According to r2SCAN with HSE06 band edges, LaH2 on top of c-BN(001) (remark: this method failed its lab check) has an electron barrier of 3.87 eV and a hole barrier of 1.91 eV.
According to r2SCAN+rVV10, glassy Si0.56Ge0.23Na0.21O1.69 (remark: a learned potential made the glass) has a harmonic heat capacity (500 K) of 0.854 J/(g K) and a harmonic heat capacity (600 K) of 0.901 J/(g K).
According to r²SCAN, BaCr2P2 [I4/mmm, no. 139] has a shear modulus of 37.9 GPa, a Young's modulus of 94.1 GPa, a Poisson ratio of 0.24, a density of 4.90 g/cm³, a hydrostatic bulk modulus of 61.1 GPa and a universal anisotropy index of 0.29.
At the r²SCAN level, Co4Ge4Hf2Sc [Immm, no. 71] shows a states at Fermi level with spin-orbit coupling of 0.58 per eV per atom.
According to r2SCAN+U, AlO4V [P-1, no. 2] has a bulk modulus of 122 GPa.
At the r2SCAN+rVV10 level, a Pm-3m Ni3Si(110)/P-3m1 Zr5Te6(11-20) stack shows a work of separation of 3.27 J/m², a shortest distance across of 2.38 Å and a contact potential of 0.45 eV.
At the r²SCAN level, LuBr3 [P63/m] shows a bulk modulus of 11 GPa.
At the r2SCAN+rVV10 level, glassy Zr0.63Si0.29Hf0.08O2 (remark: a learned potential made the glass; this method failed its lab check; its conductivities tend to be low) shows a Allen-Feldman thermal conductivity (600 K) of 1.03 W/(m K).